First-principles data

r2SCAN meta-GGA predicts that SbSeSi₄TiZr₂ in Amm2 has a unit-cell volume (36 atoms) of 635.4 Å³.